Formula & Method & Result \\
\hline
1L-PbO/1L-BiOBr & HSE06 with r2SCAN's spin-orbit shift & calculated energy gap of BiOBr 3.08 eV; calculated energy gap of PbO 3.56 eV \\
1L-MoS$_2$/1L-MoSeTe & HSE06 with r2SCAN's spin-orbit shift & calculated energy gap of MoSeTe 1.59 eV; calculated energy gap of MoS$_2$ 2.07 eV \\
1L-BiOCl/1L-MoO$_3$ & HSE06 with r2SCAN's spin-orbit shift & calculated energy gap of MoO$_3$ 3.04 eV; calculated energy gap of BiOCl 3.51 eV \\
1L-Mo$_x$W$_{1-x}$Se$_2$ (x = 0.5)/1L-MoTe$_2$ & HSE06 with r2SCAN's spin-orbit shift & calculated energy gap of MoTe$_2$ 1.37 eV; calculated energy gap of Mo$_{0.5}$W$_{0.5}$Se$_2$ 1.76 eV \\
1L-HfSe$_2$/1L-MgPSe$_3$ & HSE06 with r2SCAN's spin-orbit shift & calculated energy gap of MgPSe$_3$ 3.04 eV; calculated energy gap of HfSe$_2$ 1.13 eV \\
1L-SrFI/1L-MoSi$_2$N$_4$ & HSE06 with r2SCAN's spin-orbit shift & calculated energy gap of MoSi$_2$N$_4$ 2.40 eV; calculated energy gap of SrFI 5.42 eV \\
1L-SnSe$_2$/1L-ZrSe$_2$ & HSE06 with r2SCAN's spin-orbit shift & calculated energy gap of ZrSe$_2$ 1.075 eV; calculated energy gap of SnSe$_2$ 1.452 eV \\
SiH on In2Se3-tet & HSE06 with r2SCAN's spin-orbit shift & calculated energy gap of In$_2$Se$_3$-tet 1.50 eV; calculated energy gap of SiH 2.91 eV \\
WS2 on HfSe2 & HSE06 with r2SCAN's spin-orbit shift & calculated energy gap of HfSe$_2$ 1.13 eV; calculated energy gap of WS$_2$ 2.04 eV \\
MoS2 on GaS & HSE06 with r2SCAN's spin-orbit shift & calculated energy gap of GaS 3.297 eV; calculated energy gap of MoS$_2$ 2.074 eV \\
1L-MgAl$_2$S$_4$/1L-MoSi$_2$N$_4$ & HSE06 with r2SCAN's spin-orbit shift & calculated energy gap of MoSi$_2$N$_4$ 2.40 eV; calculated energy gap of MgAl$_2$S$_4$ 3.02 eV \\